Simulation summary

r2SCAN+rVV10 run on amorphous GeSbTeSe (atomic ratio Ge:Sb:Te:Se = 30:15:18:37) (remark: a learned potential made the glass; this method failed its lab check; its conductivities tend to be low) finished: κ_AF(300 K) = 0.162 W/m·K, D_th at 300 K = 0.122 mm²/s
r2SCAN+rVV10 run on In2Sn2Se5 (No. 12) finished: occupation n_4p per Se atom = 4.5, VBM-referenced center of mass of the occupied Se 4p partial DOS = -3.30 eV
HSE06 hybrid DFT run on RuNi4Al5 (P4/m), (101) surface, 10.7 Å film finished: near-Fermi-level density of states (DOS, window half-width ≈ 0.2 eV) = 0.355 states/eV per atom
r2SCAN meta-GGA run on PuWN3 (R3c) finished: average Bader charge of Pu = 1.99 e, average Bader charge of W = 2.56 e, average Bader charge of N = -1.52 e